DFT results

formula; symmetry; functional; result
AlErNi; P-62m, no. 189; SevenNet-l3i5 (machine-learned potential); "unit cell volume 159.2 Å³; number of atoms in the cell 9; volume per atom 17.69 Å³"
Fe2Ru; Fmmm, no. 69; PET-OMat-S (machine-learned potential); "unit cell volume 153.0 Å³; number of formula units Z 4; volume per atom 12.75 Å³"
Ti2WRh3; P4/mmm; HSE06; "unit cell volume 86.93 Å³; number of formula units Z 1"
Ca2I2S; R-3m, no. 166; r²SCAN+rVV10; unit cell volume (hexagonal axes, 15 atoms) 482.1 Å³
BiSb3SeTe5; P1, no. 1; PET-OMAD-S+D3(BJ) (machine-learned potential); "unit cell volume (10 atoms) 292.4 Å³; volume per atom 29.24 Å³"
Au3Sb4Y3; I-43d, no. 220; r²SCAN; unit cell volume (Z = 4) 972.4 Å³
Cu2SnTe3; Cmc2_1, no. 36; PBEsol; "unit cell volume (24 atoms) 672.9 Å³; volume per atom 28.04 Å³"
Ba3YZn4; P4/mmm, no. 123; r²SCAN; "unit cell volume 242.9 Å³; number of formula units Z 1"
AlB3N4; Imm2, no. 44; r²SCAN+D3(BJ); "unit cell volume 158.2 Å³; number of formula units Z 2"
Cd7MgO8; P3m1, no. 156; r²SCAN; "unit cell volume (16 atoms) 250.1 Å³; volume per atom 15.63 Å³"
CrSn4Ti2; C2/m, no. 12; r²SCAN; "unit cell volume 1211 Å³; number of formula units Z 8"
GeTeZr2; P6_3/mmc, no. 194; r²SCAN; "unit cell volume (8 atoms) 181.5 Å³; volume per atom 22.69 Å³"